Simulation summary

r2SCAN+DMFT at 600 K predicts that BaNb5O8 [P4/m] has a magnetic ions' share of the states at the poorer edge of the gap by DMFT, taken as 0 if there is no gap or a wide band sets it of 0.00 %.
r2SCAN+DMFT at 600 K with a fixed double counting predicts that Li3Co2Pt7Ga4 [P4/nmm] (double counting: fixed, bands: r2scan, kelvin: 600) has a magnetic ions' share of the states at the poorer edge of the gap by DMFT, taken as 0 if there is no gap or a wide band sets it of 0.00 %.
r2SCAN+DMFT at 600 K with a fixed double counting gives Li2NiN [P6/mmm] (double counting: fixed, bands: r2scan, kelvin: 600) a magnetic ions' share of the states at the poorer edge of the gap by DMFT, taken as 0 if there is no gap or a wide band sets it of 0.00 %.
r2SCAN+DMFT at 600 K with a fixed double counting predicts that Co2Pd3Zn4 [I4/mmm] (double counting: fixed, bands: r2scan, kelvin: 600) has a magnetic ions' share of the states at the poorer edge of the gap by DMFT, taken as 0 if there is no gap or a wide band sets it of 0.00 %.
PBEsol+DMFT at 600 K with U = 3.9 eV and a fixed double counting gives Cr2B3 [Cmcm] (u: 3.9, double counting: fixed, bands: pbesol, kelvin: 600) a magnetic ions' share of the states at the poorer edge of the gap by DMFT, taken as 0 if there is no gap or a wide band sets it of 0.00 %.
r2SCAN+DMFT at 600 K predicts that orthorhombic perovskite SrNbO3 has a magnetic ions' share of the states at the poorer edge of the gap by DMFT, taken as 0 if there is no gap or a wide band sets it of 0.00 %.
PBEsol+DMFT at 600 K with a fixed double counting predicts that CaTi2C14S4 [P-1] (double counting: fixed, bands: pbesol, kelvin: 600) has a magnetic ions' share of the states at the poorer edge of the gap by DMFT, taken as 0 if there is no gap or a wide band sets it of 0.00 %.
PBEsol+DMFT at 600 K with a fixed double counting predicts that LiCa6Ni5N6 [Pmmm] (double counting: fixed, bands: pbesol, kelvin: 600) has a magnetic ions' share of the states at the poorer edge of the gap by DMFT, taken as 0 if there is no gap or a wide band sets it of 0.00 %.
PBEsol+DMFT at 600 K with a fixed double counting predicts that Ag3MoTe4 [P-43m] (double counting: fixed, kelvin: 600) has a magnetic ions' share of the states at the poorer edge of the gap by DMFT, taken as 0 if there is no gap or a wide band sets it of 0.00 %.
r2SCAN+DMFT at 600 K with a fixed double counting gives NiSi [Pmmn] a magnetic ions' share of the states at the poorer edge of the gap by DMFT, taken as 0 if there is no gap or a wide band sets it of 0.00 %.
PBEsol+DMFT at 600 K with a fixed double counting gives Ti2Mn3Si [P6_3/mmc] (double counting: fixed, bands: pbesol, kelvin: 600) a magnetic ions' share of the states at the poorer edge of the gap by DMFT, taken as 0 if there is no gap or a wide band sets it of 0.00 %.
r2SCAN+DMFT at 600 K with a fixed double counting predicts that Co7Ge2 [C2/m] (double counting: fixed, bands: r2scan, kelvin: 600) has a magnetic ions' share of the states at the poorer edge of the gap by DMFT, taken as 0 if there is no gap or a wide band sets it of 0.00 %.